Calculated properties

When NbPd12Zn3 (space group P4/mmm, #123) is calculated with DFT (r2SCAN), the 4d-projected electron count per Nb site in the occupied bands is 3.9, the E_F-referenced center of mass of the occupied Nb 4d partial DOS is -3.25 eV, the 4d-projected electron count per Pd site in the occupied bands is 9.4, the E_F-referenced center of mass of the occupied Pd 4d partial DOS is -2.76 eV, the 3d-projected electron count per Zn site in the occupied bands is 10 and the E_F-referenced center of mass of the occupied Zn 3d partial DOS is -6.92 eV.
We ran r²SCAN+rVV10 on Y6GeAs2Te3 (space group C2/m) and found that its 4d-projected electron count per Y site in the occupied bands is 2.0, its 4s-projected electron count per Ge site in the occupied bands is 1.3, its E_F-referenced center of mass of the occupied Ge 4s partial DOS is -8.44 eV, its 4p-projected electron count per Ge site in the occupied bands is 3.3, its E_F-referenced center of mass of the occupied Ge 4p partial DOS is -1.96 eV and its 4s-projected electron count per As site in the occupied bands is 1.5.
When AlPdSc (space group P-62m, #189) is calculated with DFT (r2SCAN), the 3d-projected electron count per Sc site in the occupied bands is 1.8, the E_F-referenced center of mass of the occupied Sc 3d partial DOS is -2.07 eV, the 4d-projected electron count per Pd site in the occupied bands is 9.3, the E_F-referenced center of mass of the occupied Pd 4d partial DOS is -3.81 eV, the 3p-projected electron count per Al site in the occupied bands is 2.4 and the E_F-referenced center of mass of the occupied Al 3p partial DOS is -2.59 eV.
We ran DFT (r2SCAN) on AgPO3 (space group P21/c) and found that its 4d-projected electron count per Ag site in the occupied bands is 9.9, its occupied Ag 4d band centre relative to the VBM is -1.42 eV, its 3p-projected electron count per P site in the occupied bands is 1.1, its occupied P 3p band centre relative to the VBM is -6.82 eV, its 2p-projected electron count per O site in the occupied bands is 4.9 and its occupied O 2p band centre relative to the VBM is -4.29 eV.